SrBr$_{2}$ [#62] | r²SCAN+rVV10 | ΔE$_{f}$ -2.41 eV atom⁻¹ [lab value: SrBr2 (P4/n): formation enthalpy = -716 kJ/mol, or -2.47 eV/atom (298 K)]
Y2HgO4 [Fd-3m] | r²SCANh | ΔE$_{f}$ -2.78 eV atom⁻¹
SrInAs [#187] | PET-OMAD-S (machine-learned potential) | ΔE$_{f}$ -0.58 eV atom⁻¹
Zr$_{4}$PbC$_{3}$ [#194] | r2SCAN | ΔE$_{f}$ -0.92 eV atom⁻¹
EuCd$_{2}$P$_{2}$ [#164] | r²SCAN+D3 | ΔE$_{f}$ -0.77 eV atom⁻¹
K$_{4}$In$_{4}$As$_{3}$P [#1] | r2SCAN | ΔE$_{f}$ -0.57 eV atom⁻¹
Cs$_{3}$AgCa$_{2}$F$_{9}$ [#12] | r2SCAN | ΔE$_{f}$ -3.16 eV atom⁻¹
Rb2TlCO3F [P21/m, No. 11] | LDA | ΔE$_{f}$ -2.03 eV atom⁻¹
BaEr$_{2}$PdO$_{5}$ [#71] | PBEsol | ΔE$_{f}$ -2.45 eV atom⁻¹
AuGaSe$_{2}$ [#84] | r²SCAN+rVV10 | ΔE$_{f}$ -0.38 eV atom⁻¹
Mg$_{2}$PdPtH$_{8}$ [#12] | PBEsol | ΔE$_{f}$ -0.22 eV atom⁻¹
Cu$_{2}$FeScO$_{4}$ [#164] | r²SCAN+U | ΔE$_{f}$ -1.95 eV atom⁻¹